DFT results

## BiAl7Ge8O28 (P1)
an optimally tuned hybrid (PBE-based, with a spin-orbit correction) results
calculated lowest direct band gap minus fundamental band gap from the optimally tuned hybrid: 0.06 eV